First-principles data

Formula, Symmetry, Theory, Result
AsBaKPd, "Pnma, orthorhombic", r²SCAN, cell volume 450.9 Å³; number of atoms in the cell 16; volume per atom 28.18 Å³
N2VZr, "P4/mmm, tetragonal", PET-OMat-S (machine-learned potential), volume of the conventional unit cell (4 atoms) 43.00 Å³; volume per atom 10.75 Å³
C2OTi6, "P4_2/mnm, tetragonal", r²SCAN, cell volume 229.7 Å³; number of formula units Z 2
CsSe3S3, P-1, r²SCAN+rVV10, unit cell volume 857.6 Å³; number of formula units Z 4
ZrTiO4, C2/m, GGA-PBEsol, unit cell volume 307.0 Å³; number of atoms in the cell 24
GeNiO6Y2, "R-3, rhombohedral", r²SCAN+rVV10, cell volume (hexagonal axes) 323.5 Å³; number of atoms in the cell 30; volume per atom 10.78 Å³
OsPb, "P2_13, cubic", GGA-PBE, unit-cell volume 159.3 Å³; number of atoms in the cell 8
Ac2O3, P-3m1, HSE, conventional cell volume (5 atoms) 90.95 Å³
C8H12O4, P-1, r²SCAN+rVV10, unit cell volume 187.7 Å³; number of formula units Z 1; volume per atom 7.820 Å³
Ge5N8Si, "R-3m, rhombohedral", SevenNet-l3i5+D3(BJ) (machine-learned potential), "volume of the conventional unit cell (hexagonal axes, 42 atoms) 409.7 Å³"
Cd2Hg2SeTe3, R3m, Stillinger-Weber (force field), unit cell volume (hexagonal axes) 772.5 Å³; number of formula units Z 3
Br2Cl2CsF2KSi, "F222, orthorhombic", r²SCAN, unit-cell volume 1002 Å³; number of formula units Z 4
FLaO5Sc2Sr, "Cmc2_1, orthorhombic", r²SCAN, unit cell volume 538.8 Å³; number of atoms in the cell 40
Ga3InTe4, "P3m1, trigonal", PET-MAD-S 1.6+D3(BJ) (machine-learned potential), unit cell volume 502.5 Å³; number of formula units Z 2; volume per atom 31.40 Å³
Bi2S2Se, "Pnma, orthorhombic", r²SCAN, conventional cell volume 558.4 Å³; number of atoms in the cell 20
Au2MoTa, "Cmmm, orthorhombic", r²SCAN-L, volume of the unit cell 136.2 Å³; number of atoms in the cell 8